{"compound": "AuNiCr2", "space_group": "#123", "system": "+2.4% uniaxial strain along [110], other dimensions held", "method": "DFT (r2SCAN)", "density of electronic states g(E) within roughly 0.4 eV on either side of the Fermi level [states/eV per atom]": 1.184, "largest single-site spin moment (m_max) [Bohr magnetons]": 3.479, "energy relative to the unstrained structure [meV per atom]": 4.544, "tension-positive uniaxial stress [GPa]": 4.522}
{"compound": "RuRhNi2Al4", "space_group": "P4/mmm", "system": "Cu substituting for Ru, 1 in 4", "method": "HISS", "density of electronic states g(E) within roughly 0.4 eV on either side of the Fermi level [states/eV per atom]": 0.292}
{"compound": "CaBa3", "space_group": "#12", "method": "DFT (r2SCAN)", "density of electronic states g(E) within roughly 0.4 eV on either side of the Fermi level [states/eV per atom]": 1.614}
{"compound": "Zn2Ni3W", "space_group": "#123", "method": "hybrid DFT (HSE06)", "density of electronic states g(E) within roughly 0.4 eV on either side of the Fermi level [states/eV per atom]": 0.375}
{"compound": "ZrHf2Se5Te", "space_group": "#8", "method": "rVV10", "density of electronic states g(E) within roughly 0.4 eV on either side of the Fermi level [states/eV per atom]": 0.172, "Hill-averaged shear modulus GH [GPa]": 21.22, "Hill Young's modulus EH [GPa]": 52.37, "Poisson's ratio (Voigt–Reuss–Hill average)": 0.234}
{"compound": "Sc3SiC", "space_group": "#221", "method": "optB88-vdW", "density of electronic states g(E) within roughly 0.4 eV on either side of the Fermi level [states/eV per atom]": 0.447}
{"compound": "Mo2SiGe3", "space_group": "#8", "system": "neutral Mo vacancy (next to 8 Ge and 2 Si), 36-atom cell", "method": "DFT (r2SCAN)", "density of electronic states g(E) within roughly 0.4 eV on either side of the Fermi level [states/eV per atom]": 0.170}
{"compound": "Pd2AuIn", "space_group": "P42/mmc", "method": "DFT-LDA", "density of electronic states g(E) within roughly 0.4 eV on either side of the Fermi level [states/eV per atom]": 0.354}
{"compound": "Mg2ScCu", "space_group": "C2/m", "system": "Cd substituting for Mg (12-fold site), 1 in 16", "method": "SOGGA", "density of electronic states g(E) within roughly 0.4 eV on either side of the Fermi level [states/eV per atom]": 0.679}
{"compound": "FeIn2Cu3S6", "space_group": "#5", "method": "DFT (PBEsol)", "remark": "not the ground state", "density of electronic states g(E) within roughly 0.4 eV on either side of the Fermi level [states/eV per atom]": 0.364, "spin polarization around the Fermi energy [%]": -10.45, "largest single-site spin moment (m_max) [Bohr magnetons]": 3.111}
{"compound": "Hf2Nb2CN3", "space_group": "P4/mmm", "method": "HSE03", "density of electronic states g(E) within roughly 0.4 eV on either side of the Fermi level [states/eV per atom]": 0.367}
{"compound": "PdLaSi", "space_group": "#198", "system": "Y atom occupying a La lattice site, 1 in 8", "method": "r²SCAN+SOC", "density of electronic states g(E) within roughly 0.4 eV on either side of the Fermi level [states/eV per atom]": 0.487}
{"compound": "SnNb14Ta", "space_group": "#123", "system": "neutral Ta on the Nb site (site 2 of 5), 32-atom cell", "method": "r²SCAN+SOC", "density of electronic states g(E) within roughly 0.4 eV on either side of the Fermi level [states/eV per atom]": 1.095}
{"compound": "CoFe6MnB4", "space_group": "#35", "system": "neutral Fe vacancy (next to 4 B, 10 Fe and 1 Mn), 36-atom cell", "method": "DFT (PBEsol)", "density of electronic states g(E) within roughly 0.4 eV on either side of the Fermi level [states/eV per atom]": 0.919, "spin polarization around the Fermi energy [%]": 2.99, "total spin moment ms of the cell [Bohr magnetons]": 32.58, "largest single-site spin moment (m_max) [Bohr magnetons]": 2.107}
{"compound": "Pt3Ni5Ge3Si5", "space_group": "Cm", "method": "DFT-LDA", "density of electronic states g(E) within roughly 0.4 eV on either side of the Fermi level [states/eV per atom]": 0.321}
{"compound": "VMoIr6", "space_group": "Fm-3m", "method": "DFT (PBEsol)", "density of electronic states g(E) within roughly 0.4 eV on either side of the Fermi level [states/eV per atom]": 0.759, "Hill-averaged shear modulus GH [GPa]": 237.8, "Hill Young's modulus EH [GPa]": 585.8, "ω_max(Γ) of the simulation cell [cm⁻¹]": 221.4, "mixing energy relative to VIr3 and MoIr3 in the Pm-3m structure [meV per atom]": -1.869, "Poisson's ratio (Voigt–Reuss–Hill average)": 0.232}